Simulation summary

With r²SCAN, we obtain for TiRhGa<sub>5</sub> in P4/mmm, #123 a unit cell volume (Z = 1) of 111.6 Å³ and a volume per atom of 15.94 Å³.

With r²SCAN, we obtain for MgAg2GeO4 in I-4 a volume of the unit cell of 219.8 Å³ and a number of atoms in the cell of 16.

With SCAN, we obtain for AlB2-type MgB<sub>2</sub> a volume of the conventional unit cell of 28.35 Å³, a number of formula units Z of 1 and a volume per atom of 9.450 Å³.

Calculations on TiTa5Pt2 in P-4m2 with DFT-LDA yield a volume of the conventional unit cell (8 atoms) of 130.3 Å³ and a volume per atom of 16.29 Å³.